First-principles data

Crystal; Symmetry; Method; Remark; Result
InMg2Sn2Sr; P-3m1; r²SCAN; -; "elastic constant (C11) 67.2 GPa; elastic constant (C12) 47.1 GPa; elastic constant (C13) 23.5 GPa; elastic constant (C33) 44.5 GPa; elastic constant (C44) 20.9 GPa; elastic constant (C14) 13.8 GPa"
Mg4Pt3Rh; P4/mmm; r²SCAN; elastically unstable; "elastic constant (C11) 115 GPa; elastic constant (C12) 167 GPa; elastic constant (C13) 111 GPa; elastic constant (C33) 201 GPa; elastic constant (C44) 84.8 GPa; elastic constant (C66) 88.7 GPa"
Al3AuRu2; Cmmm; r²SCAN; -; "elastic constant (C44) 114 GPa; elastic constant (C55) 116 GPa; elastic constant (C66) 123 GPa"
MnRh5; Cmmm; r²SCAN; -; "elastic constant (C44) 162 GPa; elastic constant (C55) 170 GPa; elastic constant (C66) 161 GPa"
ReSiTa; Ima2; r²SCAN; -; "elastic constant (C11) 325 GPa; elastic constant (C12) 231 GPa; elastic constant (C13) 212 GPa; elastic constant (C22) 446 GPa; elastic constant (C23) 175 GPa; elastic constant (C33) 475 GPa"
Fe3MnRh12; P4/mmm; r²SCAN; -; "elastic constant (C11) 328 GPa; elastic constant (C12) 190 GPa; elastic constant (C13) 189 GPa; elastic constant (C33) 331 GPa; elastic constant (C44) 160 GPa; elastic constant (C66) 165 GPa"
AgGaSr; P-6m2; r²SCAN; -; "elastic constant (C11) 83.0 GPa; elastic constant (C12) 46.0 GPa; elastic constant (C13) 32.1 GPa; elastic constant (C33) 43.1 GPa; elastic constant (C44) 24.7 GPa"
As2Ba6NP; P21/c; r²SCAN+rVV10; -; "elastic constant (C11) 44.5 GPa; elastic constant (C12) 29.4 GPa; elastic constant (C13) 27.8 GPa; elastic constant (C22) 62.5 GPa; elastic constant (C23) 24.3 GPa; elastic constant (C33) 48.7 GPa"
Cl5CoLa4; C2/m; r²SCAN+rVV10; -; "elastic constant (C44) 24.6 GPa; elastic constant (C55) 13.8 GPa; elastic constant (C66) 18.4 GPa; elastic constant (C15) -3.2 GPa; elastic constant (C25) -10.0 GPa; elastic constant (C35) -12.3 GPa"
BiRhSm; Pnma; r²SCAN; -; "elastic constant (C44) 34.3 GPa; elastic constant (C55) 39.4 GPa; elastic constant (C66) 31.6 GPa"
Co4Rh; I4/m; r²SCAN; -; "elastic constant (C11) 349 GPa; elastic constant (C12) 124 GPa; elastic constant (C13) 171 GPa; elastic constant (C33) 288 GPa; elastic constant (C44) 150 GPa; elastic constant (C66) 82.4 GPa"
Mg3PtAu2; P4/mmm; r²SCAN; -; "elastic constant (C11) 115 GPa; elastic constant (C12) 100 GPa; elastic constant (C13) 94.0 GPa; elastic constant (C33) 121 GPa; elastic constant (C44) 64.5 GPa; elastic constant (C66) 61.3 GPa"
Pt11Zr9; I4/m; r²SCAN; elastically unstable; "elastic constant (C11) 190 GPa; elastic constant (C12) 177 GPa; elastic constant (C13) 147 GPa; elastic constant (C33) 246 GPa; elastic constant (C44) 28.3 GPa; elastic constant (C66) -5.1 GPa"
Sr4MgAg3; Pmm2; r²SCAN; -; "elastic constant (C44) 15.9 GPa; elastic constant (C55) 15.1 GPa; elastic constant (C66) 17.5 GPa"
IrRh4Sc5; P4/mmm; r²SCAN; -; "elastic constant (C11) 252 GPa; elastic constant (C12) 109 GPa; elastic constant (C13) 110 GPa; elastic constant (C33) 250 GPa; elastic constant (C44) 62.8 GPa; elastic constant (C66) 64.4 GPa"
Hf3ZrO8; P1; r²SCAN; -; "elastic constant (C24) 1.5 GPa; elastic constant (C25) 0.3 GPa; elastic constant (C26) 2.7 GPa; elastic constant (C34) -0.8 GPa; elastic constant (C35) 0.1 GPa; elastic constant (C36) 0.1 GPa"